{"formula": "C6H18N4O6", "sg": "P2_1/c", "xc": "hybrid DFT (HSE06)", "calculated Eg^dir [eV]": 5.69, "calculated band gap with SOC [eV]": 5.67}
{"formula": "C19H18O2", "sg": "Cc", "xc": "hybrid DFT (HSE06)", "calculated Eg^dir [eV]": 3.93, "calculated band gap with SOC [eV]": 3.89}
{"formula": "Ac2Si2O7", "sg": "Pnma", "xc": "hybrid DFT (HSE06)", "calculated Eg^dir [eV]": 6.33, "calculated band gap with SOC [eV]": 6.33}
{"formula": "Cs4LiPu3O12", "sg": "Fmm2", "xc": "hybrid DFT (HSE06)", "calculated Eg^dir [eV]": 2.34}
{"formula": "C9H8N2O2S", "sg": "P2_1", "xc": "hybrid DFT (HSE06)", "calculated Eg^dir [eV]": 4.59, "calculated band gap with SOC [eV]": 4.53}
{"formula": "C12H10Br4Hg2N4", "sg": "P-1", "xc": "hybrid DFT (HSE06)", "calculated Eg^dir [eV]": 2.85, "calculated band gap with SOC [eV]": 2.70, "calculated direct band gap with SOC [eV]": 2.75}
{"formula": "Fe2(PO4)3", "sg": "R-3c", "xc": "hybrid DFT (HSE06)", "calculated Eg^dir [eV]": 0.39}
{"formula": "SrFeCmO4", "sg": "I4mm", "xc": "r2SCAN+U", "calculated Eg^dir [eV]": 2.68, "calculated band gap with SOC [eV]": 2.58}
{"formula": "Na2KSbSe4", "sg": "I-42m", "xc": "hybrid DFT (HSE06)", "calculated Eg^dir [eV]": 2.41, "calculated band gap with SOC [eV]": 2.37, "calculated direct band gap with SOC [eV]": 2.37}
{"formula": "HgAg2SCl2", "sg": "Cmc2_1", "xc": "hybrid DFT (HSE06)", "calculated Eg^dir [eV]": 2.94, "calculated band gap with SOC [eV]": 2.48, "calculated direct band gap with SOC [eV]": 2.93}
{"formula": "V4HfO12", "sg": "R3c", "xc": "hybrid DFT (HSE06)", "calculated Eg^dir [eV]": 3.42, "mass density [g cm⁻³]": 3.40, "energy relative to the most stable decomposition products [meV/atom]": 43}
{"formula": "WIr2O6", "sg": "P321", "xc": "B3LYP", "calculated Eg^dir [eV]": 2.70, "calculated band gap with SOC [eV]": 2.17, "mass density [g cm⁻³]": 11.12, "energy relative to the most stable decomposition products [meV/atom]": 73}